D022 WNi₃(100) surface, 8.9 Å film
functional: optB86b-vdW
calculated bandgap: 0.00 eV

CuAlSn₂O₆ [R3], at 8 GPa
functional: HSEsol
remark: doubtful
calculated bandgap: 1.32 eV

Al₆PAs₅ [P4̄m2]
functional: GW (G0W0 from r²SCAN)
calculated bandgap: 2.17 eV

Cu₂BeGeS₄ [I4̄]
functional: HSE06 hybrid DFT
calculated bandgap: 2.22 eV